Simulation summary

| crystal | space group | case | theory | result |
|---|---|---|---|---|
| V2AsO6 | C2, #5 | - | r²SCAN+U | calculated bandgap 0.2 eV |
| V3Rh7 | - | (100) slab, thickness ≈ 13 Å, indexed as {110} in the underlying cubic cell | BEEF-vdW | DOS within ~0.2 eV of EF 0.981 states/eV per atom |
| MoRu2 | C2/m, #12 | - | r²SCAN | K0 306 GPa |
| Ga3N2P | P31m, #157 | C substitutional on N (CN) (site 2 of 2), 1/12 substitution | GGA-PBEsol | calculated highest occupied to lowest unoccupied eigenvalue gap 0.000 eV |